| Compound | Space group | Method | Result |
|---|---|---|---|
| triclinic NaBH8O7 | P-1, No. 2 | MACE-MPA-0+D3(BJ) (machine-learned potential) | volume of the conventional unit cell 294.2 Å³; number of formula units Z 2 |
| hexagonal ZnHf2N | P63/mmc, No. 194 | r2SCAN+rVV10 | volume of the conventional unit cell (8 atoms) 123.0 Å³ |